First-principles data

Within DFT-r2SCAN, AlZnLaGe2 (P3m1) is found to have a lanthanum electric field gradient (Vzz) of 1.26 ×10²¹ V/m², a ηQ(La) of 0.00, a modulus of the lanthanum nuclear quadrupole coupling e²Qq/h of 6.27 MHz, a highest-frequency La NQR line of 1.34 MHz, a zinc electric field gradient (Vzz) of 2.47 ×10²¹ V/m² and a ηQ(Zn) of 0.00.

Ga2InSb3 (Cc) was studied in r²SCAN+rVV10, where its minimum Ga–Sb interatomic distance equals 2.64 Å and its minimum In–Sb interatomic distance equals 2.80 Å.

Within DFT-r2SCAN, AlNb5As2 (I4/mcm) is found to have an orbital-resolved DOS at EF for Nb 4d (eV⁻¹ per Nb atom) of 0.64, an orbital-resolved DOS at EF for Al 3p (eV⁻¹ per Al atom) of 0.14, an orbital-resolved DOS at EF for As 4s (eV⁻¹ per As atom) of 0.011 and an orbital-resolved DOS at EF for As 4p (eV⁻¹ per As atom) of 0.089.

Zn9Hf2La (R-3m) was studied in DFT-r2SCAN (remark: metallic, and in good metals electrons carry most of the heat), where its Pugh's ratio B/G equals 1.77, its longitudinal wave velocity equals 4.46 km s⁻¹, its speed of sound (transverse waves) equals 2.53 km s⁻¹, its average sound speed v_avg equals 2.81 km s⁻¹, its Debye temperature equals 327 K and its glass limit of κ_lat equals 0.81 W/(m·K).